Calculated properties

P21/c La2Si2O7(001) on I-42d CdGeAs2(110); r2SCAN+rVV10; shortest distance across the interface 1.87 Å
R-3m Bi(01-12) on P42/mnm MnF2(100); r2SCAN+rVV10; shortest distance across the interface 2.84 Å; interfacial dipole -0.35 eV
Fddd BaAu2P4(001) on F-43m CdTe(110); r2SCAN+rVV10; shortest distance across the interface 2.53 Å
tetragonal Ta₂Se(001)/orthorhombic SrBi₂Ta₂O₉(100) junction; r2SCAN+rVV10; shortest distance across the interface 2.90 Å; interfacial dipole -1.05 eV
rutile-type RuO₂(101)/rhombohedral LiRhO₂(0001) junction; r2SCAN+rVV10; shortest distance across the interface 1.84 Å; interfacial dipole 2.66 eV
face-centered cubic Ac(111)/monoclinic ZnSiO₃(110) junction; r2SCAN+rVV10; shortest distance across the interface 2.53 Å; interfacial dipole -1.88 eV
Fm-3m Ag(100) on Pm-3m UO3(100); r2SCAN+rVV10; shortest distance across the interface 2.41 Å; interfacial dipole -1.06 eV
tetragonal TiAl(110)/tetragonal AlGaAs₂(001) [zincblende (100)] junction; r2SCAN+rVV10; shortest distance across the interface 2.65 Å; interfacial dipole -0.54 eV
cubic AuZn(100)/B1 MgO(100) junction; r2SCAN+rVV10; shortest distance across the interface 2.13 Å; interfacial dipole 1.73 eV
face-centered cubic Al(110)/tetragonal Ag₄SiO₄(110) junction, lattice match 3; r2SCAN+rVV10; shortest distance across the interface 1.73 Å; interfacial dipole 0.251 eV
cubic LuMg(100)/monoclinic PaCl₅(110) junction; r2SCAN+rVV10; shortest distance across the interface 2.57 Å; interfacial dipole -2.37 eV
SiO₂(101) (I4̄2d)/rhombohedral RbHoSe₂(0001) junction; r2SCAN+rVV10; shortest distance across the interface 2.75 Å
bct In(001)/tetragonal TaP(001) junction; r2SCAN+rVV10; shortest distance across the interface 2.98 Å; Φ(In) − Φ(TaP) -0.543 eV
hexagonal HfB₂(101̄1)/monoclinic Lu₂SiO₅(201̄) junction; r2SCAN+rVV10; shortest distance across the interface 2.03 Å; interfacial dipole 0.66 eV
3C-Ag(100)/orthorhombic K₂PtS₂(011) junction; r2SCAN+rVV10; shortest distance across the interface 2.72 Å; interfacial dipole 2.10 eV
tetragonal NbP(001)/tetragonal NbAs(001) junction, lattice match 2; r2SCAN+rVV10; shortest distance across the interface 2.67 Å